Simulation summary

[r²SCAN] Zn4Rh5Ge (P4/mmm): plasma frequency ω_p = 5.21 eV, rms electron group velocity at E_F = 6.59 ×10⁵ m/s, ρ_0λ product = 12.5 ×10⁻¹⁶ Ω m², smallest principal plasma frequency = 3.81 eV, ω_p,max = 5.78 eV, product of resistivity and electron mean free path along the most favourable axis = 10.0 ×10⁻¹⁶ Ω m²
[r²SCAN] InPd12Y3 (P4/mmm): plasma frequency ω_p = 3.50 eV, rms electron group velocity at E_F = 3.93 ×10⁵ m/s, ρ_0λ product = 18.7 ×10⁻¹⁶ Ω m², smallest principal plasma frequency = 2.81 eV, ω_p,max = 3.80 eV, product of resistivity and electron mean free path along the most favourable axis = 16.3 ×10⁻¹⁶ Ω m²